{"compound": "cubic Ni (110) on rhombohedral Pt3Te4 (0001)", "method": "r²SCAN+rVV10", "separation work [J/m²]": 2.27, "shortest interfacial contact distance [Å]": 2.45, "CPD [eV]": -0.462}
{"compound": "hexagonal Er (0001) on tetragonal SnO2 (100)", "method": "r²SCAN+rVV10", "remark": "this method failed a lab check: work of separation", "separation work [J/m²]": 5.46}
{"compound": "P4/mmm TiAlN2(001) [rock salt (100)] on I4/mmm Ba2ZrO4(001)", "method": "r²SCAN+rVV10", "remark": "this method failed a lab check: work of separation", "separation work [J/m²]": 1.49}
{"compound": "cubic CaO (100) on tetragonal La2O2Te (101)", "method": "r²SCAN+rVV10", "separation work [J/m²]": 0.763, "shortest interfacial contact distance [Å]": 2.43, "dipole-induced potential shift at the interface [eV]": 0.110}
{"compound": "Pm-3m LuMg(100) on Fm-3m La(100)", "method": "r²SCAN+rVV10", "separation work [J/m²]": 2.16, "shortest interfacial contact distance [Å]": 3.61, "CPD [eV]": 0.42}
{"compound": "cubic BN (110) on cubic GaN (110)", "method": "r²SCAN+rVV10", "separation work [J/m²]": 1.13, "shortest interfacial contact distance [Å]": 1.45, "dipole-induced potential shift at the interface [eV]": 2.05}
{"compound": "P-3m1 CaZn2P2(0001) on Pnma SrCaSn(100)", "method": "r²SCAN+rVV10", "separation work [J/m²]": 1.15, "shortest interfacial contact distance [Å]": 2.62, "dipole-induced potential shift at the interface [eV]": 2.23}
{"compound": "R-3c RhF3(0001) on P212121 As2O5(101)", "method": "r²SCAN+rVV10", "separation work [J/m²]": 1.55, "shortest interfacial contact distance [Å]": 1.79, "dipole-induced potential shift at the interface [eV]": 1.19}
{"compound": "trigonal Hf2N2S (01-11) on monoclinic Lu2WO6 (001)", "method": "r²SCAN+rVV10", "separation work [J/m²]": 1.99, "shortest interfacial contact distance [Å]": 1.91, "dipole-induced potential shift at the interface [eV]": 0.759}
{"compound": "cubic Fe (111) on monoclinic V2O5 (001)", "method": "r²SCAN+rVV10", "remark": "this method failed a lab check: work of separation", "separation work [J/m²]": 2.70}
{"compound": "CoAl(110) on WB(112) (α-MoB structure)", "method": "r²SCAN+rVV10", "ideal work of separation (W_sep) [J/m²]": 3.87, "work of adhesion (capped at twice the metal surface energy) [J/m²]": 3.87, "contact angle [°]": 64, "film–substrate separation [Å]": 1.35}
{"compound": "cubic KF (100) on cubic CaF2 (110), fit 2", "method": "r²SCAN+rVV10", "separation work [J/m²]": 0.431, "shortest interfacial contact distance [Å]": 2.27, "dipole-induced potential shift at the interface [eV]": -0.354}
{"compound": "orthorhombic K2SO4 (100) on rhombohedral Sb2Te3 (0001)", "method": "r²SCAN+rVV10", "separation work [J/m²]": 0.16, "shortest interfacial contact distance [Å]": 3.23, "dipole-induced potential shift at the interface [eV]": -0.29}
{"compound": "cubic SrF2 (111) on rhombohedral KDyS2 (0001)", "method": "r²SCAN+rVV10", "separation work [J/m²]": 0.269, "shortest interfacial contact distance [Å]": 2.77, "dipole-induced potential shift at the interface [eV]": 0.705}
{"compound": "P-3m1 SnS2(0001) on Pnma MoO3(100)", "method": "r²SCAN+rVV10", "separation work [J/m²]": 0.159, "shortest interfacial contact distance [Å]": 3.09, "dipole-induced potential shift at the interface [eV]": -0.0896}
{"compound": "cubic SrTiO3 (110) on hexagonal LiO (11-20)", "method": "r²SCAN+rVV10", "separation work [J/m²]": 1.69, "shortest interfacial contact distance [Å]": 1.74, "dipole-induced potential shift at the interface [eV]": 1.54}
{"compound": "Cmcm ScGe(010) on Pnma MoO3(100)", "method": "r²SCAN+rVV10", "remark": "this method failed a lab check: work of separation", "separation work [J/m²]": 2.50}
{"compound": "cubic AlAs (110) on tetragonal AgAlTe2 (101)", "method": "r²SCAN+rVV10", "separation work [J/m²]": 0.613, "shortest interfacial contact distance [Å]": 2.46, "dipole-induced potential shift at the interface [eV]": 0.0533}
{"compound": "tetragonal ZnAl2Se4 (100) on orthorhombic P (010)", "method": "r²SCAN+rVV10", "separation work [J/m²]": 0.177, "shortest interfacial contact distance [Å]": 3.48, "dipole-induced potential shift at the interface [eV]": -0.123}
{"compound": "cubic Sr3SnO (100) on orthorhombic IrGe (001)", "method": "r²SCAN+rVV10", "separation work [J/m²]": 2.05, "shortest interfacial contact distance [Å]": 1.92, "CPD [eV]": -1.79}
{"compound": "cubic Cu (111) on cubic CeO2 (111)", "method": "r²SCAN+rVV10", "remark": "this method failed a lab check: work of separation", "separation work [J/m²]": 1.26}
{"compound": "Pm-3m Ca3BiN(110) on Pm-3m CsPbF3(110)", "method": "r²SCAN+rVV10", "separation work [J/m²]": 0.947, "shortest interfacial contact distance [Å]": 2.27, "dipole-induced potential shift at the interface [eV]": -0.0606}
{"compound": "LaScO3 (100) (orthorhombic perovskite type)–Rh (001) interface", "method": "r²SCAN+rVV10", "remark": "this method failed a lab check: a work of adhesion's change between two substrates", "ideal work of separation (W_sep) [J/m²]": 1.94, "work of adhesion (capped at twice the metal surface energy) [J/m²]": 1.94, "contact angle [°]": 112}
{"compound": "I4/mcm Fe2B(001) on P42/nmc ZrO2(001)", "method": "r²SCAN+rVV10", "remark": "this method failed a lab check: work of separation", "separation work [J/m²]": 1.46}
{"compound": "F-43m ZnTe(110) on Pnma LaYO3(001)", "method": "r²SCAN+rVV10", "separation work [J/m²]": 1.24, "shortest interfacial contact distance [Å]": 1.94}
{"compound": "tetragonal InGaSb2 (100) [zincblende (110)] on hexagonal BeO (10-10)", "method": "r²SCAN+rVV10", "separation work [J/m²]": 0.50, "shortest interfacial contact distance [Å]": 2.42, "dipole-induced potential shift at the interface [eV]": 0.25}
{"compound": "hexagonal Pt2B (0001) on cubic TiN (100)", "method": "r²SCAN+rVV10", "separation work [J/m²]": 2.15, "shortest interfacial contact distance [Å]": 2.73, "CPD [eV]": 2.57}
{"compound": "C2/m NbAs2(10-1) on Fm-3m SnTe(100)", "method": "r²SCAN+rVV10", "remark": "this method failed a lab check: work of separation", "separation work [J/m²]": 0.66}
{"compound": "rhombohedral SrCN2 (01-12) on rhombohedral CaCN2 (11-20)", "method": "r²SCAN+rVV10", "separation work [J/m²]": 0.67, "shortest interfacial contact distance [Å]": 2.37, "dipole-induced potential shift at the interface [eV]": 0.39}
{"compound": "hexagonal CaP (10-10) on rhombohedral GeSb2Te4 (0001)", "method": "r²SCAN+rVV10", "separation work [J/m²]": 0.68, "shortest interfacial contact distance [Å]": 3.07, "dipole-induced potential shift at the interface [eV]": -1.06}
{"compound": "cubic CoSi2 (111) on orthorhombic CuSe2 (010)", "method": "r²SCAN+rVV10", "separation work [J/m²]": 1.37, "shortest interfacial contact distance [Å]": 2.34, "CPD [eV]": -0.0220}
{"compound": "cubic YSe (100) on cubic V3Sb (110)", "method": "r²SCAN+rVV10", "separation work [J/m²]": 2.57, "shortest interfacial contact distance [Å]": 2.45, "CPD [eV]": -1.09}